## trigonal BiLu3Sb2 (P-3m1)
r2SCAN results
theoretical density: 9.45 g/cc
E_compound − E_competing phases: 1 meV/atom
cohesive energy (E_coh): 4.50 eV per atom
electronic DOS g(E_F): 0.11 per eV per atom

## NiSn2O5 (Cc)
r2SCAN+U+rVV10 results
theoretical density: 6.67 g/cc
E_compound − E_competing phases: 80 meV/atom

## monoclinic BiAsSe3 (P2_1/m)
r2SCAN+rVV10 results
theoretical density: 6.48 g/cc

## monoclinic Ni11S24 (P2/m)
PBEsol results
theoretical density: 4.56 g/cc
electronic DOS g(E_F): 0.72 per eV per atom